α-Mn$_{2}$O$_{3}$ [Pbca, orthorhombic] by rev-vdW-DF2 → unit-cell volume 841.6 Å³, number of formula units Z 16
Ti$_{5}$AlSb$_{2}$ [I4/mcm, tetragonal] by r²SCAN → unit-cell volume 569.6 Å³, number of formula units Z 4
Y$_{19}$Hf$_{2}$N$_{23}$ [P4/mmm, tetragonal] by r²SCAN → volume of the conventional unit cell (44 atoms) 643.3 Å³
wurtzite AlSb [P63mc] by PBE → unit cell volume (Z = 2) 120.2 Å³
Li$_{2}$Be$_{2}$AsP [P4/nmm, tetragonal] by r²SCAN → volume of the unit cell 164.6 Å³, number of atoms in the cell 12
CdSnAs$_{2}$ [Amm2, orthorhombic] by PET-OMAD-S (machine-learned potential) → cell volume V (32 atoms) 903.1 Å³
Ni$_{3}$CdAl$_{2}$ [P4/mmm, tetragonal] by r²SCAN → volume of the unit cell (Z = 1) 76.43 Å³, volume per atom 12.74 Å³
Ti$_{4}$C$_{3}$S [P6$_{3}$/mmc, hexagonal] by r²SCAN → unit cell volume 180.6 Å³, number of formula units Z 2
CoNi$_{2}$Sn$_{3}$ [P-3m1, trigonal] by PET-OMat-S (machine-learned potential) → volume of the conventional unit cell (6 atoms) 96.30 Å³, volume per atom 16.05 Å³
NbMnSi$_{2}$ [Pmn2$_{1}$, orthorhombic] by PET-OMat-S (machine-learned potential) → unit cell volume (8 atoms) 109.1 Å³
MgY2 [I4/mmm] by r²SCAN → unit-cell volume (Z = 2) 178.3 Å³
RhPtInSb [Pmma, orthorhombic] by r²SCAN+rVV10 → volume of the conventional unit cell (8 atoms) 155.8 Å³, volume per atom 19.47 Å³
InAuPdGe [P3m1, trigonal] by PBEsol → conventional cell volume 76.57 Å³, number of atoms in the cell 4, volume per atom 19.14 Å³
Ba$_{5}$Mg$_{19}$Ge$_{12}$ [P-62m, hexagonal] by r²SCAN → unit cell volume 847.4 Å³, number of formula units Z 1
Pt$_{2}$Pd$_{2}$Fe$_{5}$ [C2/m, monoclinic] by PBEsol → unit cell volume 235.7 Å³, number of atoms in the cell 18
Fe$_{2}$Ir [Cmcm, orthorhombic] by r²SCAN → unit cell volume (12 atoms) 156.5 Å³